Simulation summary

Task: estimate the r2SCAN result for Nd2O2(O2) (C2/m, monoclinic).
Answer: rms displacement along one axis at 0 K (Nd) 0.031 Å and rms displacement along one axis at 0 K (O) 0.057 Å

Q: What does r2SCAN+U give for Na2MnCl4 (Pbam)?
A: The rms displacement along one axis at 0 K (Na) is 0.078 Å, the rms displacement along one axis at 0 K (Mn) is 0.053 Å and the rms displacement along one axis at 0 K (Cl) is 0.061 Å.

Task: estimate the r2SCAN result for CaMgSn (Pnma, orthorhombic).
Answer: rms displacement along one axis at 0 K (Ca) 0.056 Å, rms displacement along one axis at 0 K (Mg) 0.061 Å and rms displacement along one axis at 0 K (Sn) 0.040 Å

Q: What does r2SCAN give for K3Cu3As2 (R-3m, rhombohedral)?
A: The rms displacement along one axis at 0 K (K) is 0.068 Å, the rms displacement along one axis at 0 K (Cu) is 0.057 Å and the rms displacement along one axis at 0 K (As) is 0.048 Å.

Q: What does r2SCAN give for ε-bismuth(III) oxide?
A: The rms displacement along one axis at 0 K (Bi) is 0.034 Å and the rms displacement along one axis at 0 K (O) is 0.063 Å.

Task: estimate the r2SCAN result for Ba2Sc2O5 (Pnma, orthorhombic).
Answer: rms displacement along one axis at 0 K (Ba) 0.036 Å, rms displacement along one axis at 0 K (Sc) 0.042 Å and rms displacement along one axis at 0 K (O) 0.061 Å

Task: estimate the r2SCAN result for PrAsO4 (I41/a).
Answer: rms displacement along one axis at 0 K (Pr) 0.032 Å, rms displacement along one axis at 0 K (As) 0.033 Å and rms displacement along one axis at 0 K (O) 0.057 Å

Task: estimate the r2SCAN result for C2AS (Ca2Al2SiO7) (P2_1, monoclinic).
Answer: rms displacement along one axis at 0 K (Ca) 0.052 Å, rms displacement along one axis at 0 K (Al) 0.044 Å, rms displacement along one axis at 0 K (Si) 0.042 Å and rms displacement along one axis at 0 K (O) 0.058 Å